Computed values

According to r²SCAN, Zr2Co3Cu4 (space group Fmmm) has a formation energy from the elements of -0.22 eV atom⁻¹.
According to HSE, rhombohedral TiZn$_{2}$O$_{4}$ (space group R-3) has a formation energy from the elements of -2.25 eV atom⁻¹. Experimentally, TiZn2O4 (spinel, Fd-3m) has a formation enthalpy of -1652.1 kJ/mol (298.15 K).